According to r2SCAN, a-Ca-Zr (30 at.% Zr, balance Ca) (remark: a learned potential made the glass; the alloy has partly unmixed; this method failed its lab check) has a total thermal conductivity at 300 K of 6.57 W/(m K), an electronic thermal conductivity at 300 K of 6.16 W/(m K) and a vibrational thermal conductivity at 300 K of 0.41 W/(m K).

At the r2SCAN level, amorphous Ni61Si23Mg16 (remark: a learned potential made the glass; this method failed its lab check) shows a total thermal conductivity at 300 K of 6.62 W/(m K), an electronic thermal conductivity at 300 K of 5.88 W/(m K) and a vibrational thermal conductivity at 300 K of 0.73 W/(m K).

According to r2SCAN, a-Ti-Ca (40 at.% Ca, balance Ti) (remark: a learned potential made the glass; the alloy has partly unmixed; this method failed its lab check) has a total thermal conductivity at 300 K of 4.16 W/(m K), an electronic thermal conductivity at 300 K of 3.68 W/(m K) and a vibrational thermal conductivity at 300 K of 0.48 W/(m K).

At the r2SCAN level, non-crystalline W0.62N0.38 (remark: a learned potential made the glass; this method failed its lab check) shows a total thermal conductivity at 300 K of 3.67 W/(m K), an electronic thermal conductivity at 300 K of 3.12 W/(m K) and a vibrational thermal conductivity at 300 K of 0.55 W/(m K).